LiMnTaO4 in P4322 | r2SCAN | magnetic moment per formula unit: 0.00 μB
cubic elpasolite Cs2F6KMn | r2SCAN+U | magnetic moment per formula unit: 4.0 μB
AlLi4Mn3O8 in C2 | r2SCAN (remark: another spin order may be lower) | magnetic moment per formula unit: 4.0 μB
L10 NiPd in P4/mmm | LDA (remark: doubtful: the run may have ended in a false, metastable or unconverged electronic or spin state) | magnetic moment per formula unit: 0.00 μB
MgO8W3 in P-1 | r2SCAN | magnetic moment per formula unit: 0.00 μB
BeCaSi in P63/mmc | r2SCAN+rVV10 | magnetic moment per formula unit: 0.00 μB
MnS2Sc2Se2 in Cm | r2SCAN | magnetic moment per formula unit: 0.00 μB
Au4Ti in I4/m | PBE | magnetic moment per formula unit: 0.00 μB